DFT results

Q: What does r2SCAN give for AgPtF5 in #15?
A: The static dielectric constant κ is 5.6.